DFT results

ordered ZnS0.25Se0.75 [Amm2], -0.5% uniaxial strain along [010] by r2SCAN → longest distance from S to its first shell of neighbours 2.378 Å, mean transverse strain 0.140 %